Calculated properties

compound, symmetry, functional, result
Rb2CaNiCl6, R-3m, r2SCAN+U+rVV10, occupation n_4p per Rb atom 6.0; DOS-weighted average of E − E_VBM over occupied Rb 4p states -8.91 eV; occupation n_3d per Ni atom 8.3; DOS-weighted average of E − E_VBM over occupied Ni 3d states -2.99 eV; occupation n_3p per Cl atom 5.7; DOS-weighted average of E − E_VBM over occupied Cl 3p states -1.50 eV
La3AlCrS7, P21, r2SCAN and PBEsol+U, elastic tensor component C46 0.2 GPa